Computed values

When chalcopyrite copper gallium telluride (non-spin-polarized) is calculated with r²SCAN+rVV10, the heat of formation is -0.32 eV/atom. Experimentally, CuGaTe2 (I-42d) has a formation enthalpy of -168.2 kJ/mol.

When a tetragonal ZrO₂(001)/cubic CuCl(100) heterostructure, lattice match 2 is calculated with r²SCAN+rVV10 with HSE06 band edges, the VBM of ZrO₂ relative to CuCl is -2.70 eV and the CBM of ZrO₂ relative to CuCl is 0.625 eV.

When C₁₁H₁₇NO₂ (space group P2₁) is calculated with HSE06 hybrid DFT, the computed band gap is 5.23 eV.

When BF₃H₃N (space group Pbca) is calculated with r²SCAN+rVV10, the electric field gradient Vzz at B is -0.27 ×10²¹ V/m², the EFG asymmetry (B) is 0.24, the size of the B NMR quadrupolar coupling CQ is 0.268 MHz, the position of the highest-frequency peak in the boron NQR spectrum is 0.135 MHz, the electric field gradient Vzz at N is -2.64 ×10²¹ V/m² and the EFG asymmetry (N) is 0.03.

We ran r²SCAN+rVV10 with HSE06 band edges on the C_{Sb} defect in BiMgSbSr₂ (space group Cmc2₁) and found that its luminescence band width at room temperature for capture of an electron by the defect with charge 0 is 0.31 eV.

When BiGaS₆Ti₂ (space group P2₁/m) is calculated with r2SCAN meta-GGA, the elastic stiffness C46 is -4.6 GPa.

When ErHO₁₂P₄ (space group P2₁/c) is calculated with r2SCAN meta-GGA, the electric field gradient Vzz at H is 2.64 ×10²¹ V/m², the EFG asymmetry (H) is 0.15, the size of the H NMR quadrupolar coupling CQ is 0.183 MHz and the position of the highest-frequency peak in the hydrogen NQR spectrum is 0.144 MHz.

When Ag₂AlBa₈ (space group Cm) is calculated with r2SCAN meta-GGA, the heat of formation is -0.06 eV/atom.

We ran HSE06 hybrid DFT on AsGaIn₄Sb₄ (space group R3m) (pressure: 6 GPa) (remark: doubtful) and found that its computed minimum direct band gap is 0.245 eV.

When Be on B's site in wurtzite BP (space group P63mc) (in the growth that favours it most) is calculated with r²SCAN with HSE06 band edges, the formation energy at the VBM for charge state 0 is 1.43 eV and the formation energy at the VBM for charge state -1 is 1.50 eV.

We ran r2SCAN meta-GGA on C₂TiV (space group R-3m) and found that its magnetization M is 0.00 μB per atom.

We ran r2SCAN meta-GGA on Fe₁₀Ga₄SiV₅ (space group I4/m) and found that its largest local moment is 2.10 μ_B, its saturation magnetisation μ_0M_s is 0.00 T and its spin polarization ratio at the Fermi energy (absolute value) is 0.00 %.

We ran r²SCAN+rVV10 on AsBiCa₂Zn (space group P2₁/m) and found that its rms vibrational amplitude of calcium along a single axis at T = 0 K is 0.058 Å, its rms vibrational amplitude of zinc along a single axis at T = 0 K is 0.052 Å, its rms vibrational amplitude of bismuth along a single axis at T = 0 K is 0.038 Å and its rms vibrational amplitude of arsenic along a single axis at T = 0 K is 0.045 Å.

We ran r²SCAN+rVV10 on BF₆P (space group P2₁) and found that its heat of formation is -2.76 eV/atom.

When SrPdPtO6 (space group P312) is calculated with r2SCAN meta-GGA, the incompressibility is 100 GPa.

When cubic Mo₃Ga(100) on CsCl-type TmTl(110) is calculated with r²SCAN+rVV10, the work of separation per unit area is 2.78 J m-2, the closest atomic contact across the interface is 2.74 Å and the interfacial contact potential is 0.93 eV.